DFT results

## KTaH2Cl8 (#2)
r2SCAN + spin-orbit coupling results
spin splitting of the valence band: 0.00 meV
spin-splitting parameter α of the valence band: 0.00 eV Å
spin splitting ΔCB: 0.00 meV
spin-splitting coefficient αCB: 0.00 eV Å

## Na2PbVCl6 (#146)
HSE06 hybrid DFT results
maximum absolute local magnetic moment on V (atomic-sphere integration): 2.52 μB

## Mn6FePt (#123), Os_{Fe}, 1 in 4
mBEEF results
remark: doubtful
DOS within ~0.4 eV of EF: 0.974 states/eV per atom
spin polarization near the Fermi level: -8.85 %
total spin magnetic moment of the cell: 44.59 μB
highest spin moment of any atom: 3.111 μB

## Hg2CdZnS4 (#121), at 300 K
r2SCAN meta-GGA results
phonon frequency below which 50% of the heat is carried: 40 cm^-1
phonon frequency below which 90% of the heat is carried: 94 cm^-1

## Ba3Mn2PuO9 (P-3m1)
r2SCAN+U results
N(EF): 0.027 per eV per atom

## kotulskite (PdTe), (11-20) surface, 10.4 Å film
r2SCAN+rVV10 results
work function φ: 4.8 eV

## Sb8Se3 (R-3m)
r2SCAN+rVV10 results
N(EF) including spin-orbit coupling: 0.06 per eV per atom

## AgCu2AlGeS5 (Cc)
r2SCAN meta-GGA results
pressure derivative of the average refractive index (dn/dP): -5.25 10⁻³ per GPa
maximum stress-optic coefficient: 38.86 per TPa
largest longitudinal-mode acousto-optic figure of merit: 24.99 10⁻¹⁵ s³/kg
highest value of the Brillouin figure n⁷p²/(ρv): 197.2 10⁻⁹ m² s/kg

## Sc2OsNi (#123)
DFT-LDA results
remark: doubtful
DOS within ~0.2 eV of EF: 0.345 states/eV per atom

## Rb2NbO3F (I4mm)
DFT (PBEsol) results
volume per atom: 16 Å3/atom

## Zr4Co (#72)
MACE-MPA-0 (machine-learned potential) results
remark: without LO-TO splitting
highest optical phonon frequency at Γ: 201 cm^-1

## RbTa(AsO4)2 (#12)
r2SCAN meta-GGA results
average net Bader charge per Rb atom: 0.91 e
average net Bader charge per Ta atom: 3.13 e
average net Bader charge per As atom: 2.87 e
average net Bader charge per O atom: -1.22 e

## tetradymite-type Sb2Te2Se, Te_{Se}, in the growth that favours it most
r2SCAN+rVV10 with HSE06 band edges results
formation energy for EF in the middle of the band gap: 0.14 eV

## CeY3N4 (#65)
r2SCAN meta-GGA results
ρλ along the worst axis: 43.9 ×10⁻¹⁶ Ω m²

## ilmenite-type MgSnO3 (R-3), interstitial O
r2SCAN with HSE06 band edges results
no-phonon line energy for hole trapping by the defect in charge state -2: 3.24 eV
relaxation energy for hole capture in charge state -2: 1.37 eV
mean energy of the phonons coupled to hole capture by a centre of charge -2: 40 meV
lower bound on the HR factor for hole capture at charge -2: 34.2
classical barrier for nonradiative hole capture in charge state -2: 0.64 eV
peak photon energy emitted if hole capture by the -2 charge state is radiative: 1.87 eV

## hexagonal MoTe2(0001)/YVO4(100) junction
r2SCAN+rVV10 with HSE06 band edges results
valence band offset of the film with respect to the substrate: 3.24 eV
conduction band offset of the film with respect to the substrate: -0.01 eV

## PtAl2 in contact with InGaP2(110)
r2SCAN meta-GGA results
interfacial energy: 0.87 J/m²

## Mg2HgSe3 (Cc), La on Hg's site, in the growth that favours it most
r2SCAN+rVV10 with HSE06 band edges results
remark: further charges may be stable
formation energy for EF in the middle of the band gap: 1.28 eV

## MgTaNb2 (#67)
r2SCAN meta-GGA results
volume per atom: 19 Å3/atom

## C6H6AgN3O4 (#14)
r2SCAN+rVV10 results
intralayer electron effective mass: 3.0 m0
n-type DOS effective mass: 2.6 m0
effective conduction band density of states (300 K): 1e+20 cm^-3
energy offset of the second conduction band from the first: 0.00 eV
hole effective mass mh*: 5.2 m0
intralayer hole effective mass: 3.5 m0

## Zr2Pt2AlSb (#122)
r2SCAN meta-GGA results
zirconium phonon band centre: 188 cm^-1
platinum phonon band centre: 118 cm^-1
aluminum phonon band centre: 269 cm^-1
antimony phonon band centre: 145 cm^-1

## KZnAs (#194), at 300 K
r2SCAN+rVV10 results
v_median of heat carriers along the axis of smallest κ: 1.5 km/s
median phonon scattering time for heat-carrying modes in the direction of poorest heat conduction: 10 ps

## 4H-SiC (#186), Mo_{C}, site 2b at 1/3 2/3 0.44
DD-RSH-CAM results
remark: further charges may be stable
spectral width of the emission at T = 300 K (h⁺ capture, initial q = 0): 0.37 eV

## InBSb2 (#115)
r2SCAN meta-GGA results
enthalpy of formation: 0.3 eV atom⁻¹

## Ba2InF8 (#2)
r2SCAN meta-GGA results
hole effective density of states (Nv) at 300 K: 7.5e+20 cm^-3
E(VB) − E(VB−1) in the spin channel of the valence-band maximum: 0.03 eV
depth of the opposite-spin valence-band top below the VBM: 0.01 eV

## hcp In (P63/mmc)
r2SCAN meta-GGA results
ε2 at 0.5 eV excluding the intraband (Drude) term: 71
ε2 at 0.75 eV excluding the intraband (Drude) term: 98
ε2 at 1 eV excluding the intraband (Drude) term: 52
ε2 at 1.25 eV excluding the intraband (Drude) term: 49
ε2 at 1.5 eV excluding the intraband (Drude) term: 28
ε2 at 2 eV excluding the intraband (Drude) term: 9.1

## K2Si4O9 (#2)
r2SCAN meta-GGA results
bulk modulus K: 24 GPa

## CuP4 (P21/c)
r2SCAN meta-GGA results
Cu 3d contribution to N(EF) in states per eV per Cu atom: 0.30
P 3p contribution to N(EF) in states per eV per P atom: 0.25

## Ca3IrZn3 (C2/m)
r2SCAN meta-GGA results
unscreened plasma frequency: 2.92 eV
√⟨v_F²⟩: 3.71 ×10⁵ m/s
ρλ: 24.5 ×10⁻¹⁶ Ω m²
lowest plasma frequency ωp: 2.22 eV
maximum plasma frequency: 3.43 eV
resistivity–mean free path product along the best axis: 19.1 ×10⁻¹⁶ Ω m²

## CaAgP (#129)
r2SCAN meta-GGA results
Vzz at the Ca nucleus: 0.97 ×10²¹ V/m²
asymmetry parameter of the electric field gradient at Ca: 0.00
size of the Ca NMR quadrupolar coupling CQ: 0.958 MHz
maximum calcium nuclear quadrupole resonance (NQR) frequency: 0.205 MHz
Vzz at the Ag nucleus: -1.33 ×10²¹ V/m²
asymmetry parameter of the electric field gradient at Ag: 0.00

## BaSnGe3O9 (#188)
r2SCAN meta-GGA results
remark: signs depend on the cell's orientation
piezoelectric stress coefficient e22: 0.05 C/m2

## Ce8Re13B12 (#166)
r2SCAN meta-GGA results
unscreened plasma frequency: 1.54 eV
√⟨v_F²⟩: 1.25 ×10⁵ m/s
ρλ: 28.5 ×10⁻¹⁶ Ω m²
lowest plasma frequency ωp: 1.53 eV
maximum plasma frequency: 1.55 eV
resistivity–mean free path product along the best axis: 28.4 ×10⁻¹⁶ Ω m²